Calculated properties

* Ba₂OsC₂ (Pnnm): r²SCAN magnetic moment 0.00 μB/formula unit
* wurtzstannite Cu₂ZnSiSe₄: PBE magnetic moment 0.00 μB/formula unit
* NiPd (R-3m): r²SCAN magnetic moment 1.13 μB/formula unit
* Ge₂AsTe₃I (R-3m): r2SCAN+D4 magnetic moment 0.00 μB/formula unit
* NiSnI₆ (R3): LDA (remark: another spin order may be lower) magnetic moment 2.0 μB/formula unit
* NaFeF₄ (P2₁/c): r2SCAN+U magnetic moment 0.00 μB/formula unit
* RuO(PO4) (C2/c): r²SCAN magnetic moment 0.00 μB/formula unit
* FeIr₄In₃ (P4/mmm): PBEsol+SOC (remark: another spin order may be lower) magnetic moment 4.03 μB/formula unit